| compound | space group | lab value | theory | remark | result |
|---|---|---|---|---|---|
| ClF₄Rb | I4/mcm, No. 140 | - | DFT (r2SCAN) | - | energy above hull 7 meV/atom; cohesive energy 2.47 eV/atom; density 2.91 g/cm³ |
| K₄O₁₂Pu₃Zr | Im3̄m, No. 229 | - | DFT (r2SCAN) | - | energy above hull 32 meV/atom; cohesive energy 5.44 eV/atom; density 6.50 g/cm³; formation energy with spin-orbit coupling -2.862 eV/atom |
| F₇K₂Mg₂Rb | I4/mmm, No. 139 | - | DFT (r2SCAN) | - | energy above hull 8 meV/atom; cohesive energy 4.46 eV/atom; density 3.36 g/cm³ |
| RaSrY4O8 | Pmc21 | - | DFT (r2SCAN) | - | energy above hull 12 meV/atom; cohesive energy 6.59 eV/atom; density 6.14 g/cm³; formation energy with spin-orbit coupling -3.558 eV/atom |
| CuScSe₃Sr | Pnma, No. 62 | - | DFT (r2SCAN) | - | energy above hull 6 meV/atom; cohesive energy 4.57 eV/atom; density 5.14 g/cm³ |
| SnP2O6 | C2/c | SnP2O6 (amorphous): density = 3.38 g/cm³ (296 K) | DFT (r2SCAN) | - | energy above hull 69 meV/atom; cohesive energy 5.08 eV/atom; density 3.11 g/cm³; formation energy with spin-orbit coupling -2.063 eV/atom |
| Cl₃CsNaRb | P2₁/m, No. 11 | - | r2SCAN+rVV10 | - | energy above hull 36 meV/atom; cohesive energy 3.33 eV/atom; density 2.96 g/cm³ |
| Rb3Sc3UTe8 | R-3m | - | r2SCAN+rVV10 | - | energy above hull 16 meV/atom; cohesive energy 4.12 eV/atom; density 5.08 g/cm³; formation energy with spin-orbit coupling -1.368 eV/atom |
| AgMoNaO₄ | Pnma, No. 62 | - | DFT (r2SCAN) | - | energy above hull 3 meV/atom; cohesive energy 4.77 eV/atom; density 4.74 g/cm³ |
| Cl₂I₂NiTl₂ | Fmmm, No. 69 | - | r2SCAN+U+rVV10 | - | energy above hull 174 meV/atom; density 5.65 g/cm³; formation energy with spin-orbit coupling -0.631 eV/atom |
| rock-salt zinc oxide | Fm3̄m, No. 225 | density = 6.91 g/cm³ (rock salt); ZnO (P63mc): cohesive energy = 174 kcal/mol | DFT (r2SCAN) | - | energy above hull 103 meV/atom; cohesive energy 3.69 eV/atom; density 6.96 g/cm³ |
| Rb2SrMgBr6 | P21/c | - | r2SCAN+rVV10 | - | energy above hull 25 meV/atom; cohesive energy 3.47 eV/atom; density 3.78 g/cm³ |
| In₃Na₃S₈Te | R3̄m, No. 166 | - | DFT (r2SCAN) | - | energy above hull 20 meV/atom; cohesive energy 3.29 eV/atom; density 3.92 g/cm³; formation energy with spin-orbit coupling -0.862 eV/atom |
| ordered Mg₀.₇₅Zn₀.₂₅Se | P4̄3m, No. 215 | - | r2SCAN+rVV10 | - | energy above hull 31 meV/atom; cohesive energy 3.52 eV/atom; density 3.75 g/cm³ |
| AlO₄Ti₂ | I4̄, No. 82 | - | r2SCAN+U | - | energy above hull 12 meV/atom; density 4.20 g/cm³ |
| CrGeMoO6 | P42nm | - | r2SCAN+U | - | energy above hull 3 meV/atom; density 5.76 g/cm³ |
| Ca₃GeO | Pnma, No. 62 | - | DFT (r2SCAN) | - | energy above hull 0.0 meV/atom; cohesive energy 4.34 eV/atom; density 3.32 g/cm³ |
| Br₄CrCs₂Hg₂ | I4/mmm, No. 139 | - | r2SCAN+rVV10 | - | energy above hull 30 meV/atom; cohesive energy 2.66 eV/atom; density 5.79 g/cm³; formation energy with spin-orbit coupling -1.228 eV/atom |
| Br₆In₂LaNa | R3, No. 146 | - | r2SCAN+rVV10 | - | energy above hull 68 meV/atom; cohesive energy 3.46 eV/atom; density 4.10 g/cm³ |
| AmBrCl | Pnma | - | r2SCAN+rVV10 | - | energy above hull 0.0 meV/atom; cohesive energy 4.18 eV/atom; density 7.63 g/cm³; formation energy with spin-orbit coupling -2.296 eV/atom |
| Cd₄SSe₂Te | I4̄2m, No. 121 | - | r2SCAN+rVV10 | - | energy above hull 11 meV/atom; cohesive energy 2.72 eV/atom; density 5.51 g/cm³; formation energy with spin-orbit coupling -0.674 eV/atom |
| C₁₅H₁₄FeO₄ | Cc, No. 9 | - | r2SCAN+rVV10 | - | energy above hull 222 meV/atom; cohesive energy 5.07 eV/atom; density 1.73 g/cm³ |
| AsI₆LiTl₂ | R3, No. 146 | - | r2SCAN+rVV10 | - | energy above hull 54 meV/atom; cohesive energy 2.41 eV/atom; density 5.72 g/cm³; formation energy with spin-orbit coupling -0.552 eV/atom |
| F₈Fe₅O₂ | P2₁, No. 4 | - | r2SCAN+U | - | energy above hull 37 meV/atom; density 4.38 g/cm³ |
| CrNO₅Ta₂ | Pmn2₁, No. 31 | - | r2SCAN+U | - | energy above hull 41 meV/atom; density 8.35 g/cm³; formation energy with spin-orbit coupling -2.615 eV/atom |
| C11H12CoN2O4 | P-1 | - | r2SCAN+rVV10 | - | energy above hull 166 meV/atom; cohesive energy 4.97 eV/atom; density 1.83 g/cm³ |
| Tb3Ga5O12 | Ia-3d | density = 7.13 g/cm³ (theoretical density) | DFT (r2SCAN) | 4f levels left out | energy above hull 0.0 meV/atom; density 7.26 g/cm³ |
| elpasolite Br₆Cs₂NaYb | - | - | r2SCAN+rVV10 | - | energy above hull 0.0 meV/atom; cohesive energy 3.38 eV/atom; density 4.51 g/cm³; formation energy with spin-orbit coupling -2.006 eV/atom |
| BiFO₄S | Pnma, No. 62 | - | DFT (r2SCAN) | - | energy above hull 4 meV/atom; cohesive energy 4.18 eV/atom; density 5.34 g/cm³; formation energy with spin-orbit coupling -1.596 eV/atom |
| CsCl-type rubidium bromide | - | RbBr (Fm-3m): cohesive energy = 584 kJ/mol (heats of formation); RbBr (face-centred cubic, Fm-3m): density = 3.35 g/cm³ | r2SCAN+rVV10 | - | energy above hull 0.0 meV/atom; cohesive energy 3.14 eV/atom; density 4.06 g/cm³ |
| Cu₂Fe₂O₅S₂Sr₃ | I4/mmm, No. 139 | - | DFT (r2SCAN) | - | energy above hull 0.0 meV/atom; cohesive energy 5.01 eV/atom; density 5.32 g/cm³ |
| CaO₆P₂Rb₂ | R3̄m, No. 166 | - | DFT (r2SCAN) | - | energy above hull 0.0 meV/atom; cohesive energy 5.14 eV/atom; density 3.58 g/cm³ |